Computed values

formula; symmetry; functional; result
BaPdGa₆ intermetallic; #123; PBEsol; unit cell volume (Z = 1) 159.0 Å³
Fe₂CuNi intermetallic; #156; PBE; "unit cell volume 46.60 Å³; number of formula units Z 1"